r2SCAN+rVV10 predicts that P63/mmc Ti2AlN(0001) on P63mc CdS(10-10) (remark: this method failed a lab check: work of separation) has an ideal work of separation of 2.57 J/m2.
r2SCAN+rVV10 gives In(001) on Sr3SnO(100) an ideal work of separation of 1.25 J/m2, a d_min (film–substrate) of 3.19 angstrom and a Φ(In) − Φ(Sr3SnO) of 0.97 eV.
r2SCAN+rVV10 gives TiO2(100) [P42/mnm] on tetragonal GeO2(110), coincidence cell 4 an ideal work of separation of 0.442 J/m2, a d_min (film–substrate) of 2.29 angstrom and an interfacial dipole of 0.812 eV.
r2SCAN+rVV10 predicts that Cmc21 K2Se3(100) on I-42d CdSnAs2(110) has an ideal work of separation of 0.629 J/m2, a d_min (film–substrate) of 2.43 angstrom and an interfacial dipole of -0.267 eV.
r2SCAN+rVV10 predicts that Cu2CdSnS4(001) on WO3(001) has an ideal work of separation of 0.44 J/m2, a d_min (film–substrate) of 2.03 angstrom and an interfacial dipole of -1.53 eV.
r2SCAN+rVV10 gives MgO2H2(0001) on PbS(111) an ideal work of separation of 0.208 J/m2, a d_min (film–substrate) of 2.73 angstrom and an interfacial dipole of -0.836 eV.
r2SCAN+rVV10 predicts that Pb(111) on WC-ended W2C(110) (ζ-Fe2N structure) has an ideal work of separation of 1.73 J/m2, a work of adhesion (capped at twice the metal surface energy) of 0.931 J/m2, a contact angle of 0 degrees and a separation between the metal and substrate slabs of 2.08 angstrom.
r2SCAN+rVV10 predicts that orthorhombic BaTiO3(100) on CaIn2P2(0001), coincidence cell 2 has an ideal work of separation of 0.991 J/m2, a d_min (film–substrate) of 2.12 angstrom and an interfacial dipole of -0.436 eV.
r2SCAN+rVV10 gives BaWO4(101) on BaZnO2(10-10) an ideal work of separation of 0.97 J/m2, a d_min (film–substrate) of 2.04 angstrom and an interfacial dipole of -1.65 eV.
r2SCAN+rVV10 gives SrO(100) on tetragonal HfO2(001) an ideal work of separation of 0.951 J/m2, a d_min (film–substrate) of 2.56 angstrom and an interfacial dipole of -2.02 eV.
r2SCAN+rVV10 gives Rh(111) on Mg-ended KMgF3(001) (cubic perovskite structure) (remark: this method failed a lab check: a work of adhesion's change between two substrates) an ideal work of separation of 0.63 J/m2, a work of adhesion (capped at twice the metal surface energy) of 0.63 J/m2 and a contact angle of 140 degrees.
r2SCAN+rVV10 gives KHoS2(10-11) on AgAlS2(110) an ideal work of separation of 0.70 J/m2, a d_min (film–substrate) of 2.23 angstrom and an interfacial dipole of -2.10 eV.
r2SCAN+rVV10 gives hexagonal La(0001) on LaRh(001) an ideal work of separation of 2.17 J/m2, a d_min (film–substrate) of 2.46 angstrom and a Φ(La) − Φ(LaRh) of 0.19 eV.
r2SCAN+rVV10 gives CaMnO3(001) on CeO2(110) an ideal work of separation of 1.22 J/m2, a d_min (film–substrate) of 2.38 angstrom and an interfacial dipole of 0.94 eV.
r2SCAN+rVV10 gives GaSb(110) on cubic SrZrO3(110) an ideal work of separation of 1.29 J/m2, a d_min (film–substrate) of 1.92 angstrom and an interfacial dipole of 1.32 eV.
r2SCAN+rVV10 predicts that VRh3(110) on HfSiO4(101) (remark: this method failed a lab check: work of separation) has an ideal work of separation of 2.05 J/m2.
r2SCAN+rVV10 gives Ta(110) on BeO(10−10) (wurtzite structure) (remark: this method failed a lab check: a work of adhesion's change between two substrates) an ideal work of separation of 1.05 J/m2, a work of adhesion (capped at twice the metal surface energy) of 1.05 J/m2 and a contact angle of 129 degrees.
r2SCAN+rVV10 gives BAs(100) on CaO(100) an ideal work of separation of 1.59 J/m2, a d_min (film–substrate) of 1.48 angstrom and an interfacial dipole of 3.42 eV.
r2SCAN+rVV10 predicts that TlBiS2(10-14) on rhombohedral GeTe(11-20) has an ideal work of separation of 0.496 J/m2, a d_min (film–substrate) of 2.33 angstrom and an interfacial dipole of -0.569 eV.
r2SCAN+rVV10 gives TiTe2(0001) on HfSiS(001) an ideal work of separation of 0.30 J/m2, a d_min (film–substrate) of 3.53 angstrom and a Φ(TiTe2) − Φ(HfSiS) of 0.26 eV.
r2SCAN+rVV10 gives NdZn(111) on Ta2C(0001) an ideal work of separation of 3.47 J/m2, a d_min (film–substrate) of 2.73 angstrom and a Φ(NdZn) − Φ(Ta2C) of -1.50 eV.
r2SCAN+rVV10 gives Pnma BaSi2O5(100) on P42/mnm MgF2(100) an ideal work of separation of 0.31 J/m2, a d_min (film–substrate) of 2.60 angstrom and an interfacial dipole of -0.78 eV.
r2SCAN+rVV10 gives Bi2Se3(0001) on InPS4(100) an ideal work of separation of 0.160 J/m2, a d_min (film–substrate) of 3.38 angstrom and an interfacial dipole of -0.0510 eV.
r2SCAN+rVV10 predicts that LaPt2(100) on Ti5Si3(10-10) has an ideal work of separation of 3.53 J/m2, a d_min (film–substrate) of 2.40 angstrom and a Φ(LaPt2) − Φ(Ti5Si3) of 0.228 eV.